Simulation summary

[r²SCAN] Ba2Ca2Mg15 (space group R-3m, No. 166): unscreened plasma energy of free electrons = 3.64 eV, least unscreened plasma energy over polarisations = 3.49 eV, lowest plasmon = 9.64 eV, plasmonic quality −ε1/ε2 at 633 nm = 1.6, sunlight absorbed by an opaque piece = 22 %, daylight through a 10 nm film = 35 %
[PET-OMat-S (machine-learned potential)] MoCo2Ga (space group I4/mmm): formation energy = -0.09 eV per atom
[r²SCAN] Zn7Al2 (space group P-31m, No. 162): resistivity times mean free path along worst axis = 8.80 ×10⁻¹⁶ Ω m²
[r²SCAN] YFeSn3 (space group Amm2, No. 38): Curie Weiss temperature = -579 K
[r²SCAN+U] Cr2TiO5 (space group Cmcm, No. 63): effective density of valence states at 300 K = 2.8e+19 per cm³, distance to the next valence band of its spin = 0.03 eV, distance to the valence top of the other spin = 1.97 eV
[r²SCAN] KCaCuH4 (space group P21/m): electrons per atom (filled shells, K 3p) = 6.0, band centre from the valence band top (filled shells, K 3p) = -13.73 eV, electrons per atom (filled shells, Cu 3d) = 9.8, band centre from the valence band top (filled shells, Cu 3d) = -1.73 eV, electrons per atom (filled shells, H 1s) = 1.5, band centre from the valence band top (filled shells, H 1s) = -2.79 eV
[r²SCAN+rVV10] 1T-PtSe2, neutral Se monovacancy, Se-rich: unrelaxed formation energy = 2.25 eV, change of net moment = 0.0 μB
[r²SCAN+rVV10] RbUTeSe (space group R3m, No. 160): formation energy = -1.40 eV per atom